We ran DFT (r2SCAN) on tetragonal Ir5Hf4Y (space group P4/mmm) and found that its electrons per atom (filled shells, Y 4d) is 2.1, its band centre from the Fermi level (filled shells, Y 4d) is -2.58 eV, its electrons per atom (filled shells, Hf 5d) is 2.9, its band centre from the Fermi level (filled shells, Hf 5d) is -3.83 eV, its electrons per atom (filled shells, Ir 5d) is 8.0 and its band centre from the Fermi level (filled shells, Ir 5d) is -3.47 eV.

We ran DFT (r2SCAN) on orthorhombic RbSbB2O6 (space group Pmn2_1) and found that its electrons per atom (filled shells, Rb 4p) is 6.0, its band centre from the valence band top (filled shells, Rb 4p) is -8.53 eV, its electrons per atom (filled shells, Sb 5s) is 0.6, its band centre from the valence band top (filled shells, Sb 5s) is -9.12 eV, its electrons per atom (filled shells, Sb 5p) is 1.1 and its band centre from the valence band top (filled shells, Sb 5p) is -5.66 eV.

When triclinic AlNi3Ge (space group P-1) is calculated with DFT (r2SCAN), the electrons per atom (filled shells, Ge 4p) is 3.0 and the band centre from the Fermi level (filled shells, Ge 4p) is -4.90 eV.

When trigonal Sn2AuPd3 (space group P-3m1) is calculated with DFT (r2SCAN), the electrons per atom (filled shells, Pd 4d) is 9.4, the band centre from the Fermi level (filled shells, Pd 4d) is -3.24 eV, the electrons per atom (filled shells, Au 5d) is 9.7, the band centre from the Fermi level (filled shells, Au 5d) is -4.62 eV, the electrons per atom (filled shells, Sn 5s) is 1.4 and the band centre from the Fermi level (filled shells, Sn 5s) is -8.00 eV.

We ran r²SCAN+rVV10 on orthorhombic CsN2H5S2O6 (space group P2_12_12_1) and found that its electrons per atom (filled shells, Cs 5p) is 6.0, its band centre from the valence band top (filled shells, Cs 5p) is -5.55 eV, its electrons per atom (filled shells, N 2p) is 4.2, its band centre from the valence band top (filled shells, N 2p) is -5.54 eV, its electrons per atom (filled shells, H 1s) is 0.5 and its band centre from the valence band top (filled shells, H 1s) is -7.42 eV.

We ran DFT (r2SCAN) on tetragonal Ga3Pt4IrLa2 (space group P-4m2) and found that its electrons per atom (filled shells, La 5d) is 2.0, its band centre from the Fermi level (filled shells, La 5d) is -2.98 eV, its electrons per atom (filled shells, La 4f) is 0.2, its band centre from the Fermi level (filled shells, La 4f) is -2.22 eV, its electrons per atom (filled shells, Ir 5d) is 8.1 and its band centre from the Fermi level (filled shells, Ir 5d) is -2.48 eV.

We ran DFT (r2SCAN) on La2RuCu (space group Amm2) and found that its electrons per atom (filled shells, La 5d) is 2.2, its band centre from the Fermi level (filled shells, La 5d) is -1.97 eV, its electrons per atom (filled shells, La 4f) is 0.2, its band centre from the Fermi level (filled shells, La 4f) is -1.49 eV, its electrons per atom (filled shells, Ru 4d) is 7.5 and its band centre from the Fermi level (filled shells, Ru 4d) is -1.60 eV.

When triclinic W4Gd2O15 (space group P-1) is calculated with DFT (r2SCAN), the electrons per atom (filled shells, O 2p) is 4.8 and the band centre from the valence band top (filled shells, O 2p) is -2.08 eV.